{"formula": "Ag2CuTeS4", "sg": "I-4", "xc": "r2SCAN", "reflectance (450 nm) [%]": 34, "reflectance (550 nm) [%]": 40, "reflectance (633 nm) [%]": 43, "reflectance (650 nm) [%]": 42}
{"formula": "Sc2SbTe", "sg": "R-3m", "xc": "r²SCAN+rVV10", "reflectance (450 nm) [%]": 35, "reflectance (550 nm) [%]": 35, "reflectance (633 nm) [%]": 33, "reflectance (650 nm) [%]": 33}
{"formula": "ScMn2BC", "sg": "Cmcm", "xc": "r2SCAN", "reflectance (450 nm) [%]": 52, "reflectance (550 nm) [%]": 52, "reflectance (633 nm) [%]": 55, "reflectance (650 nm) [%]": 54}
{"formula": "LaPdAgSn2", "sg": "P4/nmm", "xc": "r2SCAN", "reflectance (450 nm) [%]": 43, "reflectance (550 nm) [%]": 49, "reflectance (633 nm) [%]": 51, "reflectance (650 nm) [%]": 52}
{"formula": "Mg2AgAl", "sg": "Amm2", "xc": "r2SCAN", "reflectance (450 nm) [%]": 79, "reflectance (550 nm) [%]": 76, "reflectance (633 nm) [%]": 77, "reflectance (650 nm) [%]": 77}
{"formula": "Ba2CuGa4Ge3", "sg": "P-4m2", "xc": "r2SCAN", "reflectance (450 nm) [%]": 56, "reflectance (550 nm) [%]": 54, "reflectance (633 nm) [%]": 57, "reflectance (650 nm) [%]": 58}
{"formula": "PrCoSi", "sg": "P4/nmm", "xc": "r2SCAN", "reflectance (450 nm) [%]": 37, "reflectance (550 nm) [%]": 50, "reflectance (633 nm) [%]": 48, "reflectance (650 nm) [%]": 47}
{"formula": "SrLa5P6", "sg": "C2/m", "xc": "r²SCAN+rVV10", "reflectance (450 nm) [%]": 26, "reflectance (550 nm) [%]": 27, "reflectance (633 nm) [%]": 28, "reflectance (650 nm) [%]": 28}
{"formula": "Au2AlSn", "sg": "R-3m", "xc": "r2SCAN", "reflectance (450 nm) [%]": 68, "reflectance (550 nm) [%]": 75, "reflectance (633 nm) [%]": 76, "reflectance (650 nm) [%]": 75}
{"formula": "Ca4RhAg", "sg": "P4/mmm", "xc": "r2SCAN", "reflectance (450 nm) [%]": 57, "reflectance (550 nm) [%]": 60, "reflectance (633 nm) [%]": 68, "reflectance (650 nm) [%]": 68}
{"formula": "TaWB2", "sg": "Pmc21", "xc": "r2SCAN", "reflectance (450 nm) [%]": 48, "reflectance (550 nm) [%]": 50, "reflectance (633 nm) [%]": 55, "reflectance (650 nm) [%]": 58}
{"formula": "CaY2As2", "sg": "P4/mbm", "xc": "r2SCAN", "reflectance (450 nm) [%]": 32, "reflectance (550 nm) [%]": 39, "reflectance (633 nm) [%]": 38, "reflectance (650 nm) [%]": 37}
{"formula": "Mg2Pt9Sn", "sg": "P4/mmm", "xc": "r2SCAN", "reflectance (450 nm) [%]": 63, "reflectance (550 nm) [%]": 66, "reflectance (633 nm) [%]": 61, "reflectance (650 nm) [%]": 61}
{"formula": "BaSrAuGeSi2", "sg": "Fmmm", "xc": "r2SCAN", "reflectance (450 nm) [%]": 41, "reflectance (550 nm) [%]": 42, "reflectance (633 nm) [%]": 40, "reflectance (650 nm) [%]": 40}
{"formula": "YMgAg6", "sg": "C2/m", "xc": "r2SCAN", "reflectance (450 nm) [%]": 62, "reflectance (550 nm) [%]": 63, "reflectance (633 nm) [%]": 65, "reflectance (650 nm) [%]": 66}
{"formula": "La6Ge3TeS2", "sg": "C2/m", "xc": "r²SCAN+rVV10", "reflectance (450 nm) [%]": 34, "reflectance (550 nm) [%]": 30, "reflectance (633 nm) [%]": 32, "reflectance (650 nm) [%]": 33}
{"formula": "ScAuZn", "sg": "Immm", "xc": "r2SCAN", "reflectance (450 nm) [%]": 48, "reflectance (550 nm) [%]": 48, "reflectance (633 nm) [%]": 55, "reflectance (650 nm) [%]": 56}
{"formula": "Ag3Zn4", "sg": "Immm", "xc": "r2SCAN", "reflectance (450 nm) [%]": 67, "reflectance (550 nm) [%]": 72, "reflectance (633 nm) [%]": 74, "reflectance (650 nm) [%]": 75}
{"formula": "ScHf2CuAu2Zn3", "sg": "Amm2", "xc": "r2SCAN", "reflectance (450 nm) [%]": 52, "reflectance (550 nm) [%]": 56, "reflectance (633 nm) [%]": 60, "reflectance (650 nm) [%]": 60}
{"formula": "NbMoSi", "sg": "Pnma", "xc": "r2SCAN", "reflectance (450 nm) [%]": 52, "reflectance (550 nm) [%]": 54, "reflectance (633 nm) [%]": 53, "reflectance (650 nm) [%]": 53}
{"formula": "Ag2BiO3", "sg": "Pnna", "xc": "r2SCAN", "reflectance (450 nm) [%]": 23, "reflectance (550 nm) [%]": 17, "reflectance (633 nm) [%]": 20, "reflectance (650 nm) [%]": 20}
{"formula": "ScCoIr2B", "sg": "P4/mmm", "xc": "r2SCAN", "reflectance (450 nm) [%]": 54, "reflectance (550 nm) [%]": 50, "reflectance (633 nm) [%]": 45, "reflectance (650 nm) [%]": 45}
{"formula": "TiV3Ga2C2", "sg": "P3m1", "xc": "r2SCAN", "reflectance (450 nm) [%]": 50, "reflectance (550 nm) [%]": 50, "reflectance (633 nm) [%]": 48, "reflectance (650 nm) [%]": 49}
{"formula": "BaAlGe", "sg": "P-6m2", "xc": "r2SCAN", "reflectance (450 nm) [%]": 32, "reflectance (550 nm) [%]": 41, "reflectance (633 nm) [%]": 40, "reflectance (650 nm) [%]": 39}